With PBE, we obtain for CuCaO$_2$ (P4/mmm) a cell volume (Z = 1) of 48.77 Å³. Calculations on GaLaSrO$_4$ (I4mm) with vdW-DF-cx yield a unit cell volume of 187.0 Å³ and a number of atoms in the cell of 14.